## PdCu2Al3 (P4/mmm, no. 123)
MACE-MPA-0 (machine-learned potential) results
cell volume V: 81.68 Å³
number of formula units Z: 1

## Y2AgCuO4 (C2/m)
r2SCAN results
cell volume V: 507.8 Å³
number of formula units Z: 4

## Y4MgRh5 (P4/mmm, no. 123)
r2SCAN results
cell volume V (Z = 1): 189.1 Å³

## ZnHg3Te4 (Amm2, no. 38)
LDA results
cell volume V: 506.3 Å³
number of atoms in the cell: 16